Simulation summary

Compound & Space group & Functional & Result & lab value \\
\hline
BaMn$_{4}$O$_{8}$ & No. 87 & r2SCAN+U & ΔE$_{hull}$ 56 meV atom⁻¹; DOS(E$_{F}$) 0.17 per eV per atom; unrenormalized Sommerfeld coefficient γ$_{0}$ 5.2 mJ/(mol K²); D$_{calc}$ 5.60 g/cc & BaMn4O8 (hollandite): density 4.9 g/cm³ \\
Sc$_{4}$RuAl & No. 15 & DFT-r2SCAN & ΔE$_{hull}$ 100 meV atom⁻¹; cohesive energy per atom 4.67 eV atom⁻¹; DOS(E$_{F}$) 0.95 per eV per atom; unrenormalized Sommerfeld coefficient γ$_{0}$ 13.50 mJ/(mol K²); D$_{calc}$ 3.92 g/cc & - \\